Task: estimate the an optimally tuned hybrid (PBE-based) result for orthorhombic PbLu2O4 (space group Cmcm).
Answer: tuned share of exact exchange at short range 20.6 % and spread of the Wannier function that it's tuned on 2.36 Å²

Task: estimate the an optimally tuned hybrid (PBE-based) result for monoclinic Sr(HSO4)2·H2O (space group C2).
Answer: tuned share of exact exchange at short range 38.0 % and spread of the Wannier function that it's tuned on 1.64 Å²

Q: What does an optimally tuned hybrid (PBE-based) give for orthorhombic CsLu2F7 (space group Cmmm)?
A: The tuned share of exact exchange at short range is 45.3 % and the spread of the Wannier function that it's tuned on is 0.59 Å².

Q: What does an optimally tuned hybrid (PBE-based) give for monoclinic ordered KSn0.5Ge0.5F3 (space group Pm)?
A: The tuned share of exact exchange at short range is 46.8 % and the spread of the Wannier function that it's tuned on is 4.50 Å².

Q: What does an optimally tuned hybrid (PBE-based) give for orthorhombic Cs3TaS4 (space group Pnma)?
A: The tuned share of exact exchange at short range is 29.3 % and the spread of the Wannier function that it's tuned on is 2.73 Å².

Task: estimate the an optimally tuned hybrid (PBE-based) result for triclinic Ga2GeO5 (space group P-1).
Answer: tuned share of exact exchange at short range 28.0 % and spread of the Wannier function that it's tuned on 0.91 Å²

Task: estimate the an optimally tuned hybrid (PBE-based) result for hexagonal LaCl3 (space group P63/m).
Answer: tuned share of exact exchange at short range 42.5 % and spread of the Wannier function that it's tuned on 1.56 Å²

Task: estimate the an optimally tuned hybrid (PBE-based) result for orthorhombic thallium iodide (TlI) (space group Cmcm).
Answer: tuned share of exact exchange at short range 36.2 % and spread of the Wannier function that it's tuned on 4.89 Å²

Q: What does an optimally tuned hybrid (PBE-based) give for tetragonal ZrP2S6 (space group P4_2/m)?
A: The tuned share of exact exchange at short range is 29.2 % and the spread of the Wannier function that it's tuned on is 2.24 Å².

Q: What does an optimally tuned hybrid (PBE-based) give for rhombohedral Rb2SrGe4 (space group R3m)?
A: The tuned share of exact exchange at short range is 24.7 % and the spread of the Wannier function that it's tuned on is 5.60 Å².

Task: estimate the an optimally tuned hybrid (PBE-based) result for cubic CsBeVO4 (space group F-43m).
Answer: tuned share of exact exchange at short range 23.3 % and spread of the Wannier function that it's tuned on 1.54 Å²

Task: estimate the an optimally tuned hybrid (PBE-based) result for 3R-copper aluminum oxide.
Answer: tuned share of exact exchange at short range 26.0 % and spread of the Wannier function that it's tuned on 0.91 Å²

Task: estimate the an optimally tuned hybrid (PBE-based) result for NaSnN (space group P63mc).
Answer: tuned share of exact exchange at short range 13.3 % and spread of the Wannier function that it's tuned on 3.24 Å²

Task: estimate the an optimally tuned hybrid (PBE-based) result for tetragonal CsAuBr3 perovskite.
Answer: tuned share of exact exchange at short range 44.3 % and spread of the Wannier function that it's tuned on 2.29 Å²

Q: What does an optimally tuned hybrid (PBE-based) give for tetragonal lutetium oxychloride (LuOCl) (space group P4/nmm)?
A: The tuned share of exact exchange at short range is 40.0 % and the spread of the Wannier function that it's tuned on is 1.46 Å².

Q: What does an optimally tuned hybrid (PBE-based) give for monoclinic Ba2P7I (space group P2_1/m)?
A: The tuned share of exact exchange at short range is 22.8 % and the spread of the Wannier function that it's tuned on is 3.84 Å².

Q: What does an optimally tuned hybrid (PBE-based) give for paraelectric antimony sulfoiodide (space group Pnma)?
A: The tuned share of exact exchange at short range is 33.4 % and the spread of the Wannier function that it's tuned on is 2.79 Å².

Task: estimate the an optimally tuned hybrid (PBE-based) result for CuGa2Si2As5 (space group C2).
Answer: tuned share of exact exchange at short range 25.5 % and spread of the Wannier function that it's tuned on 3.46 Å²

Task: estimate the an optimally tuned hybrid (PBE-based) result for zinc-blende InP (space group F-43m).
Answer: tuned share of exact exchange at short range 21.7 % and spread of the Wannier function that it's tuned on 3.44 Å²

Q: What does an optimally tuned hybrid (PBE-based) give for β-Ga2O3 (space group C2/m)?
A: The tuned share of exact exchange at short range is 27.6 % and the spread of the Wannier function that it's tuned on is 1.04 Å².

Task: estimate the an optimally tuned hybrid (PBE-based) result for tetragonal In2SeS2 (space group I4_1md).
Answer: tuned share of exact exchange at short range 34.6 % and spread of the Wannier function that it's tuned on 2.30 Å²

Q: What does an optimally tuned hybrid (PBE-based) give for YI3 (space group R-3)?
A: The tuned share of exact exchange at short range is 46.8 % and the spread of the Wannier function that it's tuned on is 2.40 Å².

Q: What does an optimally tuned hybrid (PBE-based) give for hexagonal Tl2ThF6 (space group P-62m)?
A: The tuned share of exact exchange at short range is 61.3 % and the spread of the Wannier function that it's tuned on is 1.91 Å².

Task: estimate the an optimally tuned hybrid (PBE-based) result for rock-salt silver chloride.
Answer: tuned share of exact exchange at short range 40.0 % and spread of the Wannier function that it's tuned on 0.75 Å²

Q: What does an optimally tuned hybrid (PBE-based) give for beta-copper(I) tetraiodomercurate(II) (space group I-42m)?
A: The tuned share of exact exchange at short range is 29.3 % and the spread of the Wannier function that it's tuned on is 0.60 Å².

Q: What does an optimally tuned hybrid (PBE-based) give for rhombohedral CaHgO2 (space group R-3m)?
A: The tuned share of exact exchange at short range is 24.7 % and the spread of the Wannier function that it's tuned on is 1.04 Å².

Task: estimate the an optimally tuned hybrid (PBE-based) result for HfMoO4(TeO3) (space group P3).
Answer: tuned share of exact exchange at short range 27.5 % and spread of the Wannier function that it's tuned on 0.95 Å²

Task: estimate the an optimally tuned hybrid (PBE-based) result for LiAsTe2 (space group R-3m).
Answer: tuned share of exact exchange at short range 18.2 % and spread of the Wannier function that it's tuned on 4.78 Å²

Task: estimate the an optimally tuned hybrid (PBE-based) result for monoclinic cadmium disulfate (CdS2O7) (space group P2_1/c).
Answer: tuned share of exact exchange at short range 36.7 % and spread of the Wannier function that it's tuned on 0.87 Å²

Q: What does an optimally tuned hybrid (PBE-based) give for defect chalcopyrite HgGa2S4 (space group I-4)?
A: The tuned share of exact exchange at short range is 26.2 % and the spread of the Wannier function that it's tuned on is 2.33 Å².

Task: estimate the an optimally tuned hybrid (PBE-based) result for monoclinic ordered Cd0.5Zn0.5SiO3 (space group C2/c).
Answer: tuned share of exact exchange at short range 32.1 % and spread of the Wannier function that it's tuned on 0.85 Å²

Task: estimate the an optimally tuned hybrid (PBE-based) result for monoclinic Hg2SCN (space group C2/m).
Answer: tuned share of exact exchange at short range 34.3 % and spread of the Wannier function that it's tuned on 3.33 Å²